Calculated properties

compound & symmetry & method & result \\
\hline
Sc2SiTe & R-3m & DFT-HSE06 & volume of the unit cell (hexagonal axes, 12 atoms) 276.1 Å³ \\
Na2UMoO6 & P21/c & r²SCAN+U & unit-cell volume 253.4 Å³; number of formula units Z 2; volume per atom 12.67 Å³ \\
O$_{8}$Rb$_{3}$V & I$\bar{4}$2m & r²SCAN+U & volume of the unit cell 381.8 Å³; number of atoms in the cell 24 \\
Ba$_{2}$Ge (barium germanide) & Pnma & DFT-r2SCAN & conventional cell volume (Z = 4) 468.5 Å³ \\
BeCN$_{2}$H(NH$_{2}$) & Cc & DFT-PBE & unit-cell volume 395.8 Å³; number of atoms in the cell 32; volume per atom 12.37 Å³ \\
Pt-Sn compound Pt$_{5}$Sn & C2/m & DFT-r2SCAN & cell volume 191.7 Å³; number of atoms in the cell 12 \\
Ti$_{2}$O (dititanium oxide) & Pnnm & DFT-r2SCAN & unit cell volume 72.60 Å³; number of atoms in the cell 6; volume per atom 12.10 Å³ \\
Hg2Li2SrP2 & R-3m & DFT-PBEsol & unit-cell volume (hexagonal axes) 420.7 Å³; number of formula units Z 3; volume per atom 20.03 Å³ \\